Computed values

With r2SCAN+rVV10, we obtain for single-layer PtTe₂/Ti₃C₂Cl₂ a work of separation without relaxation of 0.236 J/m², a height of the monolayer above the substrate surface of 3.60 Å, a WF of the contact of 4.53 eV and an E_vac(with sheet) − E_vac(without sheet) of 0.108 eV.
With r2SCAN+rVV10, we obtain for monolayer GaS on TiS2 a work of separation without relaxation of 0.236 J/m², a height of the monolayer above the substrate surface of 3.35 Å, a WF of the contact of 6.00 eV and an E_vac(with sheet) − E_vac(without sheet) of -0.190 eV.
With r2SCAN+rVV10, we obtain for single-layer HfSe₂/Co(0001) a work of separation without relaxation of 1.043 J/m², a height of the monolayer above the substrate surface of 2.318 Å, a WF of the contact of 5.106 eV and an E_vac(with sheet) − E_vac(without sheet) of -0.307 eV.
With r2SCAN+rVV10, we obtain for monolayer MoS2 on Ti(11-20) (remark: the sheet didn't stay whole) a work of separation without relaxation of 5.178 J/m², a height of the monolayer above the substrate surface of 1.647 Å, a WF of the contact of 3.286 eV and an E_vac(with sheet) − E_vac(without sheet) of 1.944 eV.